Calculated properties

* Ba2AgTeO6 (Fm-3m): r²SCAN NN Te–O separation 1.94 angstrom, NN Ag–O separation 2.24 angstrom, NN Ba–O separation 2.96 angstrom